First-principles data

half-Heusler MnRhSb, In(Sb), 1 in 8
functional: DFT (PBEsol)
density of states within about 0.4 eV of the Fermi level: 0.676 states/eV per atom
spin polarisation near the Fermi level: 5.12 %
net spin moment of the cell: 26.84 μB
largest spin moment on one atom: 3.706 μB

Y3CuAl3Si2 (space group P31m)
functional: hybrid DFT (HSE06)
density of states within about 0.4 eV of the Fermi level: 0.328 states/eV per atom